DFT results

With DFT (r2SCAN), we obtain for YNi3Al2 [Cmmm] a cell volume (12 atoms) of 176.5 Å³ and a volume per atom of 14.71 Å³.

Calculations on half-Heusler MgLiP [#216] with PET-OMat-S+D3(BJ) (machine-learned potential) yield a cell volume (Z = 4) of 205.4 Å³ and a volume per atom of 17.12 Å³.

With DFT (PBEsol), we obtain for ZrNbPb2O6 [#123] a cell volume of 137.0 Å³ and a number of formula units Z of 1.

With DFT (r2SCAN), we obtain for IrCoMnSi [#119] a cell volume of 100.1 Å³, a number of formula units Z of 2 and a volume per atom of 12.51 Å³.